Calculated properties

SevenNet-0+D3(BJ) (machine-learned potential) run on Cd4HgS3Te2 (R3m, rhombohedral) finished: unit cell volume (hexagonal axes) = 866.8 Å³, number of formula units Z = 3, volume per atom = 28.89 Å³
PET-OMat-S+D3(BJ) (machine-learned potential) run on indium(I) iodide (Cmcm, orthorhombic) finished: unit cell volume (Z = 4) = 286.4 Å³, volume per atom = 35.80 Å³